We ran r²SCAN on LiTi4N5 (lithium titanium nitride) [I4/m] and found that its volume of the conventional unit cell is 184.6 Å³ and its number of formula units Z is 2. We ran r2SCAN+U on CaCo2(PO4)2 [P-1] and found that its unit cell volume (Z = 2) is 332.3 Å³. We ran r²SCAN on HoMn2Si2 (holmium manganese silicide) [I4/mmm] and found that its volume of the conventional unit cell is 156.0 Å³, its number of formula units Z is 2 and its volume per atom is 15.60 Å³. We ran HSE06 on Ir2CuAgAl4 [C222] and found that its conventional cell volume is 222.7 Å³ and its number of atoms in the cell is 16.